ZnVSiO$_4$ (Cmcm, no. 63) by r2SCAN+U -> volume of the conventional unit cell (28 atoms) 299.3 Å³
Tb$_4$GeTe$_3$ (Cmmm, no. 65) by r2SCAN+rVV10 -> volume of the conventional unit cell (16 atoms) 453.8 Å³, volume per atom 28.36 Å³
Cd$_{11}$Zn$_4$AlPTe$_{15}$ (Cm, no. 8) by HSEsol -> unit-cell volume (Z = 2) 2006 Å³
NaCaLa4Pt6As6 (P-3m1) by r2SCAN -> cell volume V 400.0 Å³, number of atoms in the cell 18
ordered Rb$_{0.5}$K$_{0.5}$NaSe (P4mm, no. 99) by PBEsol -> cell volume V 176.5 Å³, number of atoms in the cell 6
Ba2TiMoO6 (Fm-3m) by PBEsol -> unit cell volume (Z = 4) 508.8 Å³
Al$_5$NP$_4$ (R3m, no. 160) by PBE -> unit cell volume (hexagonal axes) 560.9 Å³, number of atoms in the cell 30
ZrNbMo (P3m1, no. 156) by r2SCAN+rVV10 -> cell volume (Z = 1) 55.50 Å³
ZrNi$_2$Si$_2$ (I4/mmm, no. 139) by LDA -> unit-cell volume 131.0 Å³, number of atoms in the cell 10
Tm$_2$TeS$_2$ (Immm, no. 71) by r2SCAN+rVV10 -> volume of the unit cell 283.7 Å³, number of atoms in the cell 10, volume per atom 28.37 Å³
W$_3$Se$_5$Te (Cm, no. 8) by rev-vdW-DF2 -> cell volume 387.9 Å³, number of formula units Z 2
ZrNi$_2$In$_5$ (I4/mmm, no. 139) by r2SCAN -> cell volume (Z = 2) 299.7 Å³, volume per atom 18.73 Å³
rutile MgF2 (P42/mnm) by PBE -> unit cell volume 67.68 Å³, number of atoms in the cell 6
Sr(ClO2)(IO3) (Cm) by r2SCAN -> unit cell volume 279.2 Å³, number of formula units Z 2
MgYAuAg (F-43m) by r2SCAN -> cell volume V 331.3 Å³, number of formula units Z 4
BaSrCu2S2F2 (P4mm) by BEEF-vdW -> unit cell volume 149.9 Å³, number of formula units Z 1